DFT results

## ordered Cd0.8Zn0.2Te [R3m]
DFT-r2SCAN results
cell volume V (hexagonal axes): 1017 Å³
number of atoms in the cell: 30

## WTa2S5Se [Cm]
r²SCAN+rVV10 results
cell volume V (18 atoms): 349.5 Å³
volume per atom: 19.41 Å³

## Cu2RuO4 [Imm2]
DFT-r2SCAN results
cell volume V (28 atoms): 296.5 Å³
volume per atom: 10.59 Å³

## CuCaF4 [I4/mcm]
DFT-PBE results
cell volume V: 314.4 Å³
number of formula units Z: 4

## Ca6SO2F6 [P-31m]
rVV10 results
cell volume V (Z = 1): 226.8 Å³

## PbHgP14 [Pnma]
DFT-r2SCAN results
cell volume V (Z = 4): 1443 Å³
volume per atom: 22.54 Å³

## Sc3Ge2 [Pmma]
DFT-r2SCAN results
cell volume V: 1404 Å³
number of atoms in the cell: 70

## CoK2Cl6 [Fm-3m]
DFT-PBE results
cell volume V (36 atoms): 944.6 Å³
volume per atom: 26.24 Å³

## LaAg2Pt3 [Cmmm]
DFT-HSE06 results
cell volume V (Z = 2): 235.5 Å³
volume per atom: 19.62 Å³

## Ni4Nd3Si4 [Immm]
DFT-r2SCAN results
cell volume V (Z = 2): 377.7 Å³

## B2 AlFe
revTPSS results
cell volume V: 23.32 Å³
number of atoms in the cell: 2

## SrO2 [I4/mmm]
r²SCAN+D3(BJ) results
cell volume V (Z = 2): 82.49 Å³
volume per atom: 13.75 Å³

## Cs2Ge2Cl3I3 [P-4m2]
DFT-PBEsol results
cell volume V (10 atoms): 346.7 Å³

## PtPdNb2Ge2 [Pmc21]
DFT-PBEsol results
cell volume V: 187.6 Å³
number of formula units Z: 2
volume per atom: 15.63 Å³

## Sn3CGe2 [I-4m2]
DFT (LDA) results
cell volume V (Z = 2): 272.6 Å³

## Co4Ir2Ni3 [C2/m]
DFT-HSE06 results
remark: doubtful: the cell isn't fully relaxed
cell volume V (18 atoms): 228.4 Å³
volume per atom: 12.69 Å³

## InB5N3As3 [Cm]
DFT-PBEsol results
cell volume V: 291.3 Å³
number of formula units Z: 2
volume per atom: 12.14 Å³

## GaInNAs [P3m1]
DFT-PBEsol results
cell volume V: 226.2 Å³
number of atoms in the cell: 12

## Ca2N [P-3m1]
r²SCAN+rVV10 results
cell volume V (Z = 1): 71.28 Å³

## CrNb3 [P63/mmc]
DFT-HSE06 results
cell volume V: 400.5 Å³
number of formula units Z: 6

## Bi2AgSbO6 [R3]
r²SCAN+rVV10 results
cell volume V (hexagonal axes): 429.6 Å³
number of atoms in the cell: 30
volume per atom: 14.32 Å³

## LaZnAl [Ima2]
DFT-r2SCAN results
cell volume V: 276.7 Å³
number of atoms in the cell: 12

## Al2FeO4 [P1]
r²SCAN+U results
cell volume V (42 atoms): 407.0 Å³

## Sc5Fe [P-1]
DFT-HSE06 results
cell volume V (6 atoms): 131.0 Å³